Simulation summary

[r²SCAN] cubic aluminum phosphide, +2% biaxial strain in the (001) plane: volume = 20.9 Å³/atom